Formula & Symmetry & Theory & Result \\
\hline
orthorhombic MoMnP (molybdenum manganese phosphide) & No. 62 & r2SCAN meta-GGA & cell volume V 152.8 Å³; number of formula units Z 4; volume per atom 12.73 Å³ \\
triclinic KBr3 (potassium bromide) & No. 2 & DFT-LDA & cell volume V 260.3 Å³; number of atoms in the cell 8 \\
Zr2ZnSb3 & P-4m2 & r2SCAN meta-GGA & cell volume V 135.5 Å³; number of atoms in the cell 6 \\
rhombohedral InGaAl2P4 (indium gallium aluminum phosphide) & No. 160 & DFT (PBEsol) & cell volume V (hexagonal axes, 24 atoms) 516.0 Å³; volume per atom 21.50 Å³ \\
tetragonal Nb-Ti-Rh compound Nb3TiRh2 & No. 99 & r2SCAN meta-GGA & cell volume V 98.25 Å³; number of atoms in the cell 6 \\
orthorhombic ThNF & No. 62 & optB86b-vdW & cell volume V 185.3 Å³; number of atoms in the cell 12 \\
orthorhombic Cs-Au-Hg compound CsAuHg & No. 63 & r2SCAN+rVV10 & cell volume V 423.7 Å³; number of formula units Z 4 \\
rhombohedral BaZrP2 (barium zirconium phosphide) & No. 166 & PET-OMAD-S (machine-learned potential) & cell volume V (hexagonal axes) 289.2 Å³; number of atoms in the cell 12 \\
orthorhombic HgTaO3 (mercury tantalum oxide) & No. 38 & HSE06 hybrid DFT & cell volume V (Z = 2) 129.0 Å³ \\
orthorhombic TiLaO2N & No. 46 & r2SCAN meta-GGA & cell volume V 249.2 Å³; number of formula units Z 4 \\
monoclinic Cu3Mo2Cl9 (copper molybdenum chloride) & No. 8 & r2SCAN+rVV10 & cell volume V 595.3 Å³; number of formula units Z 2 \\
monoclinic Ta2Rb3AsS11 & No. 9 & DFT (PBEsol) & cell volume V 1757 Å³; number of atoms in the cell 68 \\